Ag2BaTe2 (I4/mmm) | r²SCAN+rVV10 | mean Bader charge (Ag) 0.15 e | mean Bader charge (Ba) 1.40 e | mean Bader charge (Te) -0.85 e
Mn2SrB6 (Immm) | r2SCAN meta-GGA | mean Bader charge (Sr) 1.33 e | mean Bader charge (Mn) 0.81 e | mean Bader charge (B) -0.49 e
CmTiO4 (P2/c) | r2SCAN meta-GGA | mean Bader charge (Cm) 2.34 e | mean Bader charge (Ti) 2.33 e | mean Bader charge (O) -1.17 e
Y2La2Ge2N (I4/mmm) | r2SCAN meta-GGA | mean Bader charge (La) 1.44 e | mean Bader charge (Y) 1.69 e | mean Bader charge (Ge) -2.15 e | mean Bader charge (N) -1.95 e